First-principles data

## LaCuS2(11-20) surface [P3m1, trigonal], 6.1 Å film
HSE12 results
surface IP: 4.91 eV